Formula & Space group & System & expt. & Functional & Remark & Result \\
\hline
ordered Cd$_{0.25}$Hg$_{0.75}$Te & P$\bar{4}$m2, No. 115 & +1.5% shear strain between [100] and [001] & - & PET-OMat-S (machine-learned potential) & - & lowest ω$_{opt}$(Γ) (< 0 if imaginary) 25.18 cm⁻¹ \\
LiLaSiH & P4/nmm, No. 129 & - & - & DFT (r2SCAN) & - & ρ$_{calc}$ 4.13 g/cm^3; decomposition energy (negative if stable) 131 meV atom⁻¹; cohesive energy 3.66 eV atom⁻¹; total DOS at the Fermi energy 0.42 per eV per atom \\
LiMn$_{6}$Sn$_{6}$ & P6/mmm, No. 191 & - & - & DFT (r2SCAN) & - & heat of formation -0.1 eV atom⁻¹ \\
antiperovskite Sc$_{3}$InC & - & - & - & DFT (r2SCAN) & - & ρ$_{calc}$ 4.64 g/cm^3; cohesive energy 5.23 eV atom⁻¹; total DOS at the Fermi energy 0.07 per eV per atom \\
YNaI2Br2 & P2/m & - & - & DFT (PBE) & - & heat of formation -1.6 eV atom⁻¹ \\
PbF$_{2}$(001) slab & P2$_{1}$2$_{1}$2$_{1}$, No. 19 & 16.1 Å film & - & DFT (PBE) & - & valence band maximum below the vacuum level 6.4 eV \\
orthorhombic CuSe$_{2}$(100) slab & - & 12.4 Å film & - & PBE+D3(BJ) & - & work function Φ 5.0 eV \\
Na$_{2}$FeInO$_{4}$ & P2/m, No. 10 & - & - & r²SCAN+U & - & magnetization M 0.0 μ_B/atom \\
KMg4As3 & P4/mmm & - & - & DFT (r2SCAN) & - & magnetization M 0.0 μ_B/atom \\
BAlN$_{2}$ & P$\bar{4}$m2, No. 115 & - & - & HSE06@PBE & - & calculated energy gap 4.4 eV \\
V$_{2}$W$_{15}$P$_{3}$ & Amm2, No. 38 & - & - & DFT (r2SCAN) & - & ρ$_{calc}$ 16.08 g/cm^3; decomposition energy (negative if stable) 34 meV atom⁻¹ \\
Li2MoO4 & I-4 & - & - & hybrid DFT (HSE06) & - & calculated minimum direct energy gap 5.88 eV \\
TaTi$_{2}$Ge$_{2}$Si$_{4}$ & P2, No. 3 & - & - & SevenNet-l3i5 (machine-learned potential) & - & volume per atom 15 A^3/atom \\
zinc-blende HgTe & - & - & formation enthalpy -7.6 kcal/mol (298 K) & DFT (PBE) & doubtful: it includes the strain energy of another functional's geometry & heat of formation -0.2 eV atom⁻¹ \\
ZrVAs & I4/mmm & - & - & DFT (PBEsol) & - & heat of formation -0.9 eV atom⁻¹ \\
Ti$_{2}$PtAl & P4/mmm, No. 123 & - & - & DFT (r2SCAN) & - & lowest ω$_{opt}$(Γ) (< 0 if imaginary) 123.6 cm⁻¹ \\
LiAsSe2 & C2/m & started as C2/m & - & PET-MAD-S 1.6 (machine-learned potential) & - & lowest ω$_{opt}$(Γ) (< 0 if imaginary) 54.65 cm⁻¹ \\
AgVF$_{7}$ & C2, No. 5 & - & - & r²SCAN+U & - & ρ$_{calc}$ 3.70 g/cm^3; decomposition energy (negative if stable) 8 meV atom⁻¹ \\
MnSiO$_{2}$(OH)$_{2}$ & P2$_{1}$, No. 4 & - & - & DFT (PBE) & - & heat of formation -1.7 eV atom⁻¹ \\
Y$_{2}$Fe$_{17}$C$_{3}$ & R$\bar{3}$m, No. 166 & - & - & DFT (r2SCAN) & - & ρ$_{calc}$ 7.03 g/cm^3; decomposition energy (negative if stable) 48 meV atom⁻¹; cohesive energy 5.07 eV atom⁻¹; total DOS at the Fermi energy 0.52 per eV per atom \\
TiSn$_{3}$S$_{4}$Se$_{4}$ & Cm, No. 8 & +3% uniaxial strain along [100], other dimensions held & - & hybrid DFT (HSE06) & - & calculated energy gap 0.8 eV \\
NaLaHf2O6 & P4/mmm & - & - & r²SCAN0 & - & calculated energy gap 6.3 eV \\
K$_{2}$PtP$_{2}$ & Cmcm, No. 63 & gap: HSE06, wavelength: 589, thickness: 500 & - & r²SCAN+rVV10 with independent particles and HSE06's gap, at long wavelengths & - & index of refraction n(λ → ∞) at the independent-particle level 2.92; long-wavelength birefringence in the independent-particle approximation 0.891 \\
NaZnP & P4/nmm, No. 129 & - & - & DFT (PBEsol) & - & ρ$_{calc}$ 3.60 g/cm^3 \\
LiCdBO3 & P-1 & - & density 4.5 g/cm³ (α, triclinic) & DFT (PBE) & - & ρ$_{calc}$ 4.29 g/cm^3; decomposition energy (negative if stable) -33 meV atom⁻¹; cohesive energy 4.96 eV atom⁻¹ \\
Ta$_{2}$Si & I4/mcm, No. 140 & - & - & DFT (r2SCAN) & - & volume per atom 16 A^3/atom \\
PbCu$_{2}$GeS$_{4}$ & P3$_{1}$21, No. 152 & - & - & r²SCAN+rVV10, averaged at 300 K & - & average hole effective mass 1.10 m₀ \\
Zn$_{2}$(SO$_{4}$)S & I$\bar{4}$2d, No. 122 & - & - & DFT (r2SCAN) & - & electron effective mass m* 0.39 m₀ \\
Ac$_{2}$RhTl$_{4}$In$_{4}$ & P4/mmm, No. 123 & - & - & PBEsol with the coupling to phonons & - & linear specific heat coefficient 13.68 mJ/(mol K²) \\
Ba$_{2}$ZnTeO$_{6}$ & R$\bar{3}$m, No. 166 & - & - & hybrid DFT (HSE06) & - & calculated minimum direct energy gap 4.06 eV; ρ$_{calc}$ 6.64 g/cm^3; decomposition energy (negative if stable) -30 meV atom⁻¹ \\
HfNbF6 & Fm-3m & - & - & DFT (r2SCAN) & - & site magnetic moment (max.) 1.58 μ_B; volume magnetization μ$_{0M}$ 0.00 T; energy change from FM to the most stable non-FM ordering -10 meV per magnetic atom \\
La$_{4}$O$_{5}$Te & I$\bar{4}$m2, No. 119 & - & - & a learned potential, on a structure that the potential relaxed and DFT didn't & - & MLIP-relaxed volume (no DFT relaxation) 20.14 A^3/atom; energy of formation ΔE$_{f}$ from a machine-learned interatomic potential at the geometry optimized with that potential rather than DFT -3.464 eV atom⁻¹; machine-learned force field energy above the hull of competing phases (MLFF-optimised geometry, not optimised by DFT) 75 meV atom⁻¹ \\